First-principles data

When Hf2BAsO8 (C2) is calculated with r²SCAN, the unit cell volume is 224.4 Å³ and the number of formula units Z is 2.

We ran GGA-PBEsol on Ni2Mo3O8 (P63mc) (remark: doubtful: this method may have relaxed the cell to another structure than the given one) and found that its unit cell volume (Z = 2) is 285.5 Å³ and its volume per atom is 10.98 Å³.

When KCa(CO3)F (P-6m2) is calculated with r²SCAN, the volume of the conventional unit cell is 99.61 Å³, the number of formula units Z is 1 and the volume per atom is 14.23 Å³.

When Li3SnC2 (Imm2) is calculated with GGA-PBE, the volume of the conventional unit cell is 417.4 Å³, the number of atoms in the cell is 24 and the volume per atom is 17.39 Å³.